Computed values

Within DFT (r2SCAN), the (103) surface of YCu2Si2 (space group I4/mmm) (ending in Cu over Si) is found to have a surface relaxation Δz of the outer Cu atoms (relative to the slab center, outward positive) of -0.31 angstrom.

alpha-zinc phosphate (11-2) (space group C2/c) (Zn-terminated, with ZnO2 beneath) was studied in DFT (r2SCAN), where its surface relaxation Δz of the outer Zn atoms (relative to the slab center, outward positive) equals -0.60 angstrom.